DFT results

## Si3C in C2/m, (001) plane strained biaxially by -0.75%
DFT (LDA) results
electronic density of states near the Fermi level (within about 0.2 eV): 0.246 states/eV per atom
strain-induced change in total energy: 0.596 meV per atom
mean in-plane stress (negative in compression): -0.914 GPa

## YTi2 in R-3m, lattice parameters set to YSc2 values
optPBE-vdW results
electronic density of states near the Fermi level (within about 0.2 eV): 1.864 states/eV per atom
mean magnitude of the group velocity on the Fermi surface: 1.719 10⁵ m/s

## Pd4FeNi4 in I4/mmm
EV93 results
electronic density of states near the Fermi level (within about 0.2 eV): 0.831 states/eV per atom
spin polarization near the Fermi level: -67.22 %
highest spin moment of any atom: 3.099 μB

## ZrTa3Al2C2 in P3m1, (11-20) surface, 7.8 Å film
HISS results
electronic density of states near the Fermi level (within about 0.2 eV): 0.332 states/eV per atom

## Zr4NiBi2 in I4/mcm, (101) surface, 9.2 Å film
DFT-PBEsol results
electronic density of states near the Fermi level (within about 0.2 eV): 1.038 states/eV per atom

## calcium diazenide in I4/mmm
DFT (LDA) results
electronic density of states near the Fermi level (within about 0.2 eV): 0.416 states/eV per atom
mean magnitude of the group velocity on the Fermi surface: 5.843 10⁵ m/s

## Y3AgZn2 (110) surface in P4/mmm, 5.0 Å thick layer
hybrid DFT (HSE06) results
electronic density of states near the Fermi level (within about 0.2 eV): 1.042 states/eV per atom

## Te3As4 in R-3m
r2SCAN+D3(BJ) results
remark: doubtful: the average over energy may be far from the value at the Fermi level itself, and can even change the other way
electronic density of states near the Fermi level (within about 0.2 eV): 0.095 states/eV per atom

## Ge3Si6C in Imm2, lattice parameters set to Sn3Si6C values
DFT-PBEsol results
electronic density of states near the Fermi level (within about 0.2 eV): 0.072 states/eV per atom

## Hf4TlGaN2 in P-6m2
hybrid DFT (HSE06) results
electronic density of states near the Fermi level (within about 0.2 eV): 0.239 states/eV per atom

## ordered Ca2IrPtAl0.5Ga0.5 in C2
hybrid DFT (HSE06) results
electronic density of states near the Fermi level (within about 0.2 eV): 0.358 states/eV per atom

## TaMo2B2 in P4/mbm, +2.4% biaxial strain in the (001) plane, other dimensions held
hybrid DFT (HSE06) results
electronic density of states near the Fermi level (within about 0.2 eV): 0.415 states/eV per atom
strain-induced change in total energy: 29.93 meV per atom
mean in-plane stress (negative in compression): 16.33 GPa

## Y2ZrIr3 in P-3m1
BLYP results
electronic density of states near the Fermi level (within about 0.2 eV): 0.611 states/eV per atom

## chromium diarsenide in C2/m
OFR2 results
electronic density of states near the Fermi level (within about 0.2 eV): 0.437 states/eV per atom

## TiPt7 in I4/mmm, (100) surface, 9.7 Å film
SG4 results
electronic density of states near the Fermi level (within about 0.2 eV): 0.889 states/eV per atom

## V5Sb4 in I4/m
DFT-PBEsol results
electronic density of states near the Fermi level (within about 0.2 eV): 0.651 states/eV per atom